crystal; symmetry; functional; remark; undoped conductivity over relaxation time (300 K) [×10¹⁸ per Ω m s]; undoped conductivity over relaxation time (600 K) [×10¹⁸ per Ω m s]; undoped conductivity over relaxation time (900 K) [×10¹⁸ per Ω m s]
monoclinic La3Si3Cl2; C2/m; HSE06 with spin–orbit coupling; -; 86; 86; 85
CuSi2P3; Imm2; r2SCAN with spin–orbit coupling; The undoped crystal's own electrons and holes change the coefficient by 10 μV/K or more up to 10²⁰ per cm³ at 300 K, up to 10²⁰ at 600 K and up to 10²⁰ at 900 K, and the second set's often at heavier doping and lower temperature too. Those values, of which some even have their sign reversed, hang on the overlap, and on giving electrons and holes the same relaxation time. r2SCAN can close a real gap. HSE06 gives these bands a gap of 0.27 eV; 7.2; 13; 20